Calculated properties

Calculations on Fm-3m PbS(100) on F-43m BP(110) with r2SCAN+rVV10 with HSE06 band edges yield a valence band step from BP to PbS of 0.682 eV. Calculations on a film of Ta$_{2}$O$_{5}$(100) on RbSmS$_{2}$(10-14) with r2SCAN+rVV10 with HSE06 band edges (remark: 4f levels left out) yield a valence band step from RbSmS$_{2}$ to Ta$_{2}$O$_{5}$ of -2.60 eV and a conduction band step from RbSmS$_{2}$ to Ta$_{2}$O$_{5}$ of -1.01 eV.